Crystal & Space group & System & Functional & Result \\
\hline
PtNa2I6 & R-3 & - & rVV10 & volume 35 Å³/atom \\
BeAlGaTe4 & I-4 & 1 + 1 superlattice & PET-OMat-S+D3(BJ) (machine-learned potential) & bulk modulus 39 GPa \\
Ta2V3 & Fmmm & at 12 GPa & DFT-r2SCAN & lowest optical phonon at the zone centre (negative if imaginary) 60.21 cm⁻¹ \\
GaNi2La & R-3m & - & DFT-r2SCAN & elastic constant (C11) 169 GPa; elastic constant (C12) 67.5 GPa; elastic constant (C13) 60.3 GPa; elastic constant (C33) 126 GPa; elastic constant (C44) 18.0 GPa; elastic constant (C14) -7.3 GPa \\
Os2KO8 & P-1 & - & r²SCAN+rVV10 & field gradient Vzz (K) -1.98 ×10²¹ V/m²; field gradient's asymmetry (K) 0.55; quadrupole coupling size (K) 2.89 MHz; highest NQR line (K) 1.52 MHz \\
ordered Mg0.5Cd0.5S0.5Se0.5 & P3m1 & under an applied pressure of 6 GPa & DFT-PBEsol & hole mass (harmonic mean over directions) 0.522 m_e \\
MnBi6Te10 & R-3m & - & r²SCAN+rVV10 & site moments (Mn) 4.49 μB \\
ZnGaYLa & F-43m & - & DFT-HSE06 & volume 25 Å³/atom \\
GaIrBa6 & Pm & - & DFT-r2SCAN & magnetic moment 0.0 μB/atom \\
TaB2(10-11) on TmAu(110) & - & - & r²SCAN+rVV10 & work of separation 2.68 J/m²; shortest distance across 2.34 Å; contact potential 0.88 eV \\
AgAuPtY & I-4m2 & +1% axial strain in the [001] direction & DFT-r2SCAN & volume 19 Å³/atom \\
Cu2Bi5O12 & C2/m & - & r²SCAN+U & magnetisation 0.23 T; spin polarisation at Fermi level -93 % \\